First-principles data

We ran HSE06 on As at the Ge position (AsGe) in PdHf₂Ge₂ (space group P4/mbm) (1 in 12) and found that its density of states within about 0.4 eV of the Fermi level is 0.295 states/eV per atom.
When AlCu₆Li (space group P-6m2) is calculated with r²SCAN, the width of hyperbolic range is 0.00 eV and the mean interband ε2 from 800 to 2500 nm is 31.
We ran PET-OMAD-S (machine-learned potential) on neutral interstitial Ne (Neᵢ) in InZr₆Hf (space group P-6m2) (24-atom cell, from the pure elements) and found that its formation energy is 4.73 eV.
When TiZrSb₂ (space group P2₁) is calculated with r²SCAN, the electrons per atom (filled shells, Zr 4d) is 3.3, the band centre from the Fermi level (filled shells, Zr 4d) is -2.18 eV, the electrons per atom (filled shells, Ti 3d) is 3.0, the band centre from the Fermi level (filled shells, Ti 3d) is -1.48 eV, the electrons per atom (filled shells, Sb 5s) is 1.6 and the band centre from the Fermi level (filled shells, Sb 5s) is -9.87 eV.
We ran r²SCAN on ScCuCaTeSe₂ (space group Cmcm) and found that its strongest infrared line is 166 cm-1, its strongest infrared line's intensity is 874 km/mol, its total infrared intensity is 2365 km/mol and its highest polar longitudinal frequency is 271 cm-1.
When an amorphous solid of 80.0% TeO2, 20.0% Li2O by moles is calculated with r²SCAN+rVV10 (remark: a learned potential made the glass), the density is 4.95 g/cm³.
When TiHf₃Li₈N₈ (space group P3m1) is calculated with r²SCAN, the density is 6.48 g/cm³, the energy above competing phases is 18 meV/atom and the cohesive energy is 5.05 eV/atom.
When Ga₉Pt₂Dy₃ (space group Immm) is calculated with r²SCAN, the mean Bader basin volume (Dy) is 16.9 Å³, the mean Bader basin volume (Pt) is 23.1 Å³ and the mean Bader basin volume (Ga) is 17.5 Å³.
When Fm-3m HfO2(111) on P-3m1 HfS2(0001), fit 2 is calculated with r²SCAN+rVV10, the work of separation is 0.314 J/m², the shortest distance across is 2.96 Å and the interface dipole is 0.0248 eV.
When Ga₂Cu₂SeS₃ (space group C2) is calculated with r²SCAN + spin-orbit coupling (remark: The undoped crystal's own electrons and holes change the coefficient by 10 μV/K or more up to 10¹⁸ per cm³ at 900 K, and the second set's often at heavier doping and lower temperature too. Those values hang on the gap, and on giving electrons and holes the same relaxation time. r2SCAN usually makes a gap too narrow. HSE06 gives these bands a gap of 1.93 eV), the undoped Seebeck coefficient (600 K) is -626 μV/K and the undoped Seebeck coefficient (900 K) is -420 μV/K.
When Cr₂BiCsO₈ (space group P-3) is calculated with HSE06, the computed least direct gap is 3.48 eV, the computed band gap with spin-orbit coupling is 3.02 eV and the computed least direct gap with spin-orbit coupling is 3.28 eV.
We ran r²SCAN on Hg3ZnS4 (space group P-43m) and found that its shear modulus is 18 GPa and its Young's modulus is 50 GPa.
When Sn₂Ag₂La₂Ba (space group R-3m) is calculated with r²SCAN, the states at the Fermi level per eV per atom of its element (Ba 5d) is 0.16, the states at the Fermi level per eV per atom of its element (La 5d) is 0.13, the states at the Fermi level per eV per atom of its element (La 4f) is 0.029, the states at the Fermi level per eV per atom of its element (Ag 4d) is 0.010, the states at the Fermi level per eV per atom of its element (Sn 5s) is 0.002 and the states at the Fermi level per eV per atom of its element (Sn 5p) is 0.046.
We ran r²SCAN+U on Co₂MnTi₃P₆O₂₄ (space group P1) and found that its formation energy is -2.58 eV/atom.
We ran r²SCAN on BiCuHf₂ (space group P2₁/m) and found that its permittivity at 633 nm (ε1) is 8.3 and its permittivity at 633 nm (ε2) is 17.
We ran r²SCAN+rVV10 on C₇H₁₁KO₉S (space group P-1) and found that its mean Bader charge (K) is 0.89 e, its mean Bader charge (H) is 0.48 e, its mean Bader charge (C) is 0.30 e, its mean Bader charge (O) is -1.30 e and its mean Bader charge (S) is 3.37 e.
When RhY₆O₁₂ (space group R-3) is calculated with r²SCAN, the field gradient Vzz (Y) is -13.2 ×10²¹ V/m², the field gradient's asymmetry (Y) is 0.36, the field gradient Vzz (Rh) is 1.94 ×10²¹ V/m² and the field gradient's asymmetry (Rh) is 0.03.
We ran r²SCAN+rVV10 with HSE06 band edges on OsAs₂(010) deposited on tetragonal GeO₂(101) and found that its valence offset (film less substrate) is 2.13 eV and its conduction offset (film less substrate) is -0.36 eV.
We ran MACE-MPA-0 (machine-learned potential) on ScGaCu₂Te₄ (space group I-4) and found that its volume is 29.8 Å³/atom.
When a Zr₅Ge₃(10-10) contact to SrTiO₃(110) is calculated with r²SCAN+rVV10 with HSE06 band edges (remark: this method failed a lab check: a barrier's change between two metals on one substrate), the electron barrier is 0.08 eV and the hole barrier is 3.25 eV.
We ran r²SCAN+rVV10 on CuTl₂CsCl₅ (space group I4/mcm) and found that its computed band gap with spin-orbit coupling is 0.00 eV.
We ran HSE06, without spin-orbit coupling on ErInO3 (space group P63cm) (remark: 4f levels left out) and found that its computed band gap in the cell is 3.51 eV.
We ran r²SCAN on BiGaPd₂Hf₂ (space group P-4m2) (remark: doubtful: the gap is so narrow that the bands may be inverted) and found that its mean electron effective mass is 0.39 m_e.
When C₉H₇I₂Mo (space group P-1) is calculated with r²SCAN+rVV10, the electron density of states mass is 2.3 m_e, the effective density of conduction states at 300 K is 8.6e+19 per cm³, the distance to the next conduction band is 0.09 eV, the hole mass is 5.8 m_e, the hole density of states mass is 6.6 m_e and the effective density of valence states at 300 K is 4.3e+20 per cm³.
We ran r²SCAN on CdHg₄F₁₂ (space group I4/mmm) and found that its volume is 17.8 Å³/atom.
When InTlCl₃ (space group R3) (+1.5% biaxial strain in the (0001) plane, other dimensions held) is calculated with PBEsol, the lowest optical phonon at the zone centre (negative if imaginary) is 31.59 cm⁻¹, the mean electronic relative permittivity is 4.091 and the long-wavelength refractive index (mean over directions) is 2.023.
We ran r²SCAN on Pa₂CrZnO₈ (space group C2/m) and found that its energy above hull is 151 meV/atom, its cohesive energy is 6.29 eV/atom, its density is 7.88 g/cm³ and its formation energy with spin-orbit coupling is -2.941 eV/atom.
We ran r²SCAN on Ni₃CoSi₂ (space group Ibam) and found that its colour CIELAB (L*) is 79, its colour CIELAB (a*) is 0.00, its colour CIELAB (b*) is 4 and its colour CIELAB (C*) is 4.
When V₂Lu₂O₇ (space group P1) is calculated with r²SCAN+U, the formation energy is -3.15 eV/atom.
We ran r²SCAN on Hf2Co3Al (space group P63/mmc) and found that its mean Bader basin volume (Hf) is 13.7 Å³, its mean Bader basin volume (Co) is 16.2 Å³ and its mean Bader basin volume (Al) is 7.2 Å³.
When the Sn-H pair (Sn_Hf–Hᵢ) in monoclinic HfO₂ (space group P2₁/c) is calculated with HSE06, the transition level above valence band (+1/-1) is 4.03 eV, the transition level below conduction band (+1/-1) is 1.65 eV, the transition level above valence band (-1/-3) is 4.66 eV and the transition level below conduction band (-1/-3) is 1.03 eV.
When W₂CrSe₂S₄ (space group R3m) is calculated with r²SCAN+rVV10, the volume is 18.7 Å³/atom.